Crystal  Space group  Theory  Spin moment per V atom [Bohr magnetons]
lacunar spinel GaV4Se8  F-43m  BEEF-vdW  1.23